Computed values

barium ruthenium oxide (Ba3RuO6) [P21/c] by constrained RPA (on r²SCAN's bands without spin) => on-site exchange interaction J of the frontier d bands in the constrained random-phase approximation 0.20 eV, ion-to-ion electron-transfer cost over the orbitals' spread due to hopping 3.26, correlation strength U/W of the frontier d bands from constrained RPA 3.18, Hubbard parameter U of the frontier d bands in the constrained random-phase approximation 2.5 eV